DFT results

According to DFT (PBE), OsTiP in P6̄2m, no. 189 has a volume of the unit cell (Z = 3) of 126.2 Å³. At the r2SCAN meta-GGA level, Mg₃Ba₅ in P4/mmm, no. 123 shows a unit cell volume of 390.0 Å³ and a number of atoms in the cell of 8. At the r2SCAN meta-GGA level, OsNa₃O₅ in P3₁21, no. 152 shows a volume of the unit cell of 351.8 Å³ and a number of atoms in the cell of 27. At the MS-B86bl level, HfTiN2O in I4mm shows a conventional cell volume (10 atoms) of 158.2 Å³.